Calculated properties

We ran DD-RSH-CAM on the point defect Mo_i in ceria (CeO2) and found that its PL band width W(300 K) for electron capture by the +3 state is 0.44 eV.
When F on O's site in MgSn(BO3)2 (R-3) is calculated with r²SCAN with HSE06 band edges, the PL band width W(300 K) for hole capture by the 0 state is 0.85 eV.
We ran r²SCAN+rVV10 with HSE06 band edges on the point defect v_Cs in orthorhombic Cs2Te3 (#36) (site at 0 0.08 0, multiplicity 4, Wyckoff letter a) and found that its PL band width W(300 K) for electron capture by the 0 state is 0.22 eV.
When the point defect Cl_O in M-type LuO4Ta (#15) (8f lattice site located at 0.16, 0.29, 0.66) is calculated with r²SCAN with HSE06 band edges (remark: further charges may be stable), the PL band width W(300 K) for hole capture by the 0 state is 0.66 eV.
We ran r²SCAN+rVV10 with HSE06 band edges on S vacancy in Ge8Se7S (P-1) (remark: further charges may be stable) and found that its PL band width W(300 K) for hole capture by the -1 state is 0.35 eV.
When the point defect v_Ga in monoclinic ordered Ga0.125Al0.875N (#8) is calculated with hybrid DFT (HSE06), the PL band width W(300 K) for electron capture by the -2 state is 0.58 eV.
We ran r²SCAN+rVV10 with HSE06 band edges on the point defect Te_Al in tetragonal Al2CaTe4 (#125) (Wyckoff 2d, x = 0.75, y = 0.25, z = 0.5) and found that its PL band width W(300 K) for hole capture by the 0 state is 0.35 eV.
We ran r²SCAN with HSE06 band edges on the point defect Sc_i in C-type O3Sc2 and found that its PL band width W(300 K) for hole capture by the +2 state is 0.62 eV.
When the point defect Ti_Mg in normal spinel Mg2O4Ti is calculated with r²SCAN with HSE06 band edges (remark: further charges may be stable), the PL band width W(300 K) for hole capture by the +1 state is 0.67 eV.
When substitutional vanadium on the Sn site in orthorhombic BaS3Sn (#62) is calculated with r²SCAN+rVV10 with HSE06 band edges, the PL band width W(300 K) for electron capture by the +1 state is 0.42 eV.
We ran hybrid DFT (HSE06) on the point defect Sr_In in bixbyite In2O3 (site at 0 0 0, multiplicity 8, Wyckoff letter a) and found that its PL band width W(300 K) for electron capture by the 0 state is 0.63 eV.
We ran r²SCAN+rVV10 with HSE06 band edges on the point defect Sr_i in orthorhombic P2Sr2Zn (#36) (remark: further charges may be stable) and found that its PL band width W(300 K) for hole capture by the +1 state is 0.36 eV.